DFT results

[r2SCAN meta-GGA] Ta₂Ni₃Ir [R3̄m] (remark: without LO-TO splitting): ω_max(Γ) = 394 cm^-1
[r2SCAN+rVV10] Ca₃As₂ [P3̄m1]: bandgap pressure coefficient αP = -177 meV/GPa, calculated band gap volume deformation potential = 6.12 eV, B = 34.6 GPa
[r2SCAN meta-GGA] Zn2GeSiAs4 [I-4]: G = 46 GPa, modulus of elasticity in tension = 114 GPa
[r2SCAN+rVV10] ordered K₀.₅Li₀.₅ZnBr₃ [C2/c]: nearest-neighbour bond length d(Zn–Br) = 2.38 Å, nearest-neighbour bond length d(Li–Br) = 2.48 Å, nearest-neighbour bond length d(K–Br) = 3.12 Å